Computed values

Formula; Space group; Case; Theory; Remark; Result; experiment
La2Rh3PdSb4; No. 115; -; r2SCAN; -; "electrons per atom (filled shells, Pd 4d) 9.3; band centre from the Fermi level (filled shells, Pd 4d) -3.33 eV; electrons per atom (filled shells, Sb 5s) 1.5; band centre from the Fermi level (filled shells, Sb 5s) -10.13 eV; electrons per atom (filled shells, Sb 5p) 3.3; band centre from the Fermi level (filled shells, Sb 5p) -3.72 eV"; -
valentinite (diantimony trioxide); -; -; r2SCAN+U+rVV10; -; density 5.94 g/cm³; density = 5.844 g/cm³ (valentinite, X-ray)
MnTiSnO6; P42nm; -; HSE06; -; sizes of the largest moments within atomic spheres (Mn) 2.65 μB; -
VNiGe; No. 62; -; r2SCAN with spin–orbit coupling; -; "orbital moments (spins along b, V) -0.012 μB; orbital moments (spins along b, Ni) 0.006 μB; orbital moments (spins along a, Ni) 0.001 μB"; -
Rb2CaMgF6; No. 225; under 3 GPa pressure; SevenNet-0+D3(BJ) (machine-learned potential); without LO-TO splitting; top optical phonon 500 cm-1; -
BaCrPdAs2; I-4m2; -; r2SCAN; -; net moment 0.00 μB/atom; -
C6H5NO7PbS; No. 2; electrons in the conduction band; HSE06 with spin–orbit coupling; The electrons are so heavy that they may hop rather than move in bands, which the calculation assumes; "Seebeck coefficient at 300 K (doping 1e+18 per cm³) -688 μV/K; Seebeck coefficient at 300 K (doping 1e+19 per cm³) -489 μV/K; Seebeck coefficient at 300 K (doping 1e+20 per cm³) -291 μV/K; Seebeck coefficient at 300 K (doping 1e+21 per cm³) -93 μV/K"; -
MgTe3; Cmcm; -; HSEsol; -; computed band gap 0.00 eV; -
Tutton salt Rb2Mn(SeO4)2·6H2O; -; -; HSE06; -; computed least direct gap 4.24 eV; -
La4Au2Zn3Ag3; No. 42; -; rMS-RPBEl; doubtful: it includes the strain energy of another functional's geometry; energy of formation -0.52 eV/atom; -
LuYO2(O2); No. 8; (010) facet, top layer LuYO2(O2), then LuYO2(O2); r2SCAN; -; "outer atoms move out from slab middle (Lu) -0.20 Å; outer atoms move out from slab middle (Y) -0.10 Å"; -
lithium niobate-type magnesium metatitanate; -; Li_Mg defect, optimal growth conditions for forming the defect; r2SCAN with HSE06 band edges; -; "formation energy with Fermi level at valence band top (charge 0) 2.14 eV; formation energy with Fermi level at valence band top (charge -1) 3.07 eV"; -
SrWON2; No. 144; -; HSE06 with spin-orbit coupling; -; excess of the least direct gap over the band gap with spin-orbit coupling in HSE06 0.28 eV; -
C4H7InO5; No. 63; hole carriers; r2SCAN with spin–orbit coupling; -; "Seebeck coefficient at 300 K (doping 1e+18 per cm³) 662 μV/K; Seebeck coefficient at 300 K (doping 1e+19 per cm³) 464 μV/K; Seebeck coefficient at 300 K (doping 1e+20 per cm³) 269 μV/K; Seebeck coefficient at 300 K (doping 1e+21 per cm³) 100 μV/K"; -
CaCuScTe2S; No. 63; -; r2SCAN; -; "shear modulus 32.5 GPa; Young's modulus 81.4 GPa; Poisson ratio 0.25; density 5.11 g/cm³; hydrostatic bulk modulus 55.0 GPa; universal anisotropy index 0.18"; -
NiIn10S10; No. 55; -; HSE06; -; computed band gap 0.33 eV; -